## SrxPb1−xHfO3 (x = 0.5)–BiYO3 heterointerface grown on La0.5Y0.5LuO3(001)
a dielectric-dependent hybrid with spin–orbit coupling results
remark: this method failed a lab check: barrier for electrons
conduction band step from the first layer to the second layer: -0.455 eV

## In0.0625Ga0.9375As/AlP on In0.03Al0.97P(110)
HSE06 with spin–orbit coupling results
conduction band step from the first layer to the second layer: -0.301 eV
valence band step from the second layer to the first layer: 1.37 eV
calculated band gap E_g of the first layer: 1.17 eV
calculated band gap E_g of the second layer: 2.24 eV

## Al0.375Ga0.625P0.625Sb0.375–MgS1−xSex (x = 0.375) heterointerface grown on AlAs(110)
HSE06 with spin–orbit coupling results
remark: this method failed a lab check: barrier for electrons
conduction band step from the first layer to the second layer: 0.147 eV

## BaZr0.25Ti0.75O3/KNbO3 on KNbO3(001)
a dielectric-dependent hybrid with spin–orbit coupling results
remark: this method failed a lab check: barrier for electrons
conduction band step from the first layer to the second layer: -0.575 eV